First-principles data

Crystal & Symmetry & Functional & Remark & Result \\
\hline
a-ZnO-SiO$_2$-Ga$_2$O$_3$ (34.1 mol% SiO$_2$ and 13.6 mol% Ga$_2$O$_3$, balance ZnO) & - & r2SCAN+rVV10 & a learned potential made the glass & density 4.25 g cm⁻³ \\
FeCoAl & No. 156 & DFT-r2SCAN & - & density 6.75 g cm⁻³; decomposition energy ΔE$_d$ (compound minus competing phases) 81 meV atom⁻¹; cohesive energy (E$_{coh}$) 4.62 eV per atom; total DOS at the Fermi energy 0.58 per eV per atom \\
Co₃ErFe₂ & Cmmm, no. 65 & DFT-r2SCAN & - & density 8.95 g cm⁻³; decomposition energy ΔE$_d$ (compound minus competing phases) 81 meV atom⁻¹; total DOS at the Fermi energy 0.56 per eV per atom \\
OsGa2 & Fddd & DFT-r2SCAN & - & density 12.90 g cm⁻³; decomposition energy ΔE$_d$ (compound minus competing phases) 64 meV atom⁻¹; cohesive energy (E$_{coh}$) 4.77 eV per atom \\
Tl$_2$BiSb & No. 225 & DFT-r2SCAN & - & density 10.25 g cm⁻³; decomposition energy ΔE$_d$ (compound minus competing phases) 201 meV atom⁻¹; cohesive energy (E$_{coh}$) 2.08 eV per atom; total DOS at the Fermi energy 0.58 per eV per atom \\
VO(AsO$_4$) & No. 85 & r2SCAN+rVV10 & - & density 4.26 g cm⁻³; decomposition energy ΔE$_d$ (compound minus competing phases) -23 meV atom⁻¹; cohesive energy (E$_{coh}$) 5.08 eV per atom \\
LaFeSi & No. 129 & DFT-r2SCAN & - & density 5.97 g cm⁻³; decomposition energy ΔE$_d$ (compound minus competing phases) 62 meV atom⁻¹; cohesive energy (E$_{coh}$) 4.90 eV per atom; total DOS at the Fermi energy 0.74 per eV per atom \\
In$_2$Ga$_4$S$_9$ & No. 118 & r2SCAN+rVV10 & - & density 3.82 g cm⁻³; decomposition energy ΔE$_d$ (compound minus competing phases) 73 meV atom⁻¹; cohesive energy (E$_{coh}$) 3.74 eV per atom \\